Calculated properties

HSE06+D3 predicts that BaSiSb$_{2}$ (space group I$\bar{4}$2d, No. 122) has a density of 5.46 g/cm³ and an energy above competing phases of 164 meV/atom.

r2SCAN+rVV10 gives Pb3As2 (space group R-3m) (no spin) a density of 8.94 g/cm³, a cohesive energy of 3.19 eV/atom and a states at Fermi level of 0.167 per eV per atom.

r2SCAN predicts that AgHg2BS4 (space group Pmn21) has a density of 6.46 g/cm³, an energy above competing phases of 29 meV/atom and a cohesive energy of 3.00 eV/atom.

r2SCAN predicts that YPdSi$_{3}$ (space group P2/m, No. 10) has a density of 5.21 g/cm³.

r2SCAN+rVV10 predicts that amorphous Si$_{28.7}$Ti$_{4.7}$O$_{66.7}$ (remark: a learned potential made the glass) has a density of 2.372 g/cm³, a Young's modulus of 62.384 GPa, a mean coordination of the cations of 4.020, a mean bond length of 1.650 Å and a formation energy of -3.003 eV/atom.

optB86b-vdW gives Cd(ClO$_{4}$)$_{2}$ (space group P$\bar{3}$m1, No. 164) a density of 3.19 g/cm³ and an energy above competing phases of 289 meV/atom.

r2SCAN+rVV10 gives amorphous Hf60La22Sc18 oxide (remark: a learned potential made the glass) a density of 7.802 g/cm³, a Young's modulus of 121.158 GPa, a mean coordination of the cations of 6.446, a mean bond length of 2.205 Å and a formation energy of -3.773 eV/atom.

r2SCAN gives Hf$_{3}$Mo (space group R$\bar{3}$m, No. 166) a density of 13.17 g/cm³, an energy above competing phases of 250 meV/atom, a cohesive energy of 5.99 eV/atom and a states at Fermi level of 1.52 per eV per atom.

r2SCAN predicts that Sc$_{4}$SiS$_{2}$ (space group Cmcm, No. 63) has a density of 3.35 g/cm³, an energy above competing phases of 35 meV/atom, a cohesive energy of 5.30 eV/atom and a states at Fermi level of 0.66 per eV per atom.

r2SCAN predicts that Ba4Ti3TaO12 (space group P4/mmm) has a density of 6.78 g/cm³, an energy above competing phases of 4 meV/atom, a cohesive energy of 6.59 eV/atom and a states at Fermi level of 0.22 per eV per atom.

r2SCAN+rVV10 gives In$_{2}$TeS$_{5}$ (space group I$\bar{4}$, No. 82) a density of 4.37 g/cm³, an energy above competing phases of 55 meV/atom and a cohesive energy of 3.33 eV/atom.

HSE06 predicts that AgCuAl$_{2}$Se$_{4}$ (space group I$\bar{4}$, No. 82) has a density of 4.815 g/cm³, a mean distance to the nearest neighbour of 2.439 Å, a lattice constant a of 5.809 Å, a lattice constant c of 11.06 Å and a mean distance from the Ag site to its 4 nearest neighbours of 2.637 Å.